| Compound | Symmetry | Method | Estimated energy of the first Ce³⁺ 4f–5d absorption band [eV] |
|---|---|---|---|
| orthorhombic CaCs3H5 | Immm | r2SCAN+U ΔSCF, scaled to measurement | 2.17 |
| tetragonal Hf2Al2ZnY2CaO12 | I-42d | r2SCAN+U ΔSCF, scaled to measurement | 3.12 |